K₂UBr₄F₂ [No. 12]; r²SCAN+U; total spin moment 2.00 μB/formula unit
MnAuAsO [No. 129]; r2SCAN; total magnetic moment per formula unit 0.00 μB